First-principles data

PBEsol+DMFT at 600 K with a fixed double counting run on trigonal Ti4V7Al (P-3m1, #164), double counting: fixed, bands: pbesol, kelvin: 600 finished: magnetic-ion character at the poorer band edge in DMFT, set to 0 if gapless or if a wide band determines the gap = 0.00 %, electronic heat capacity coefficient by DMFT = 106 mJ/(mol K²)
r2SCAN meta-GGA run on tetragonal Cu2Au4Ga (I4/mmm, #139) finished: distance to the convex hull = 40 meV atom⁻¹, crystal binding energy relative to isolated atoms = 3.53 eV/atom, total DOS at the Fermi energy = 0.31 per eV per atom, band-structure Sommerfeld coefficient γ_band = 5.18 mJ/(mol K²), ρ = 14.17 g/cm3, formation energy per atom including spin-orbit coupling = -0.065 eV/atom